Simulation summary

Task: estimate the DFT (r2SCAN) result for BaO2 (barium peroxide) [Pa-3, cubic].
Answer: unit-cell volume (12 atoms) 228.4 Å³ and volume per atom 19.03 Å³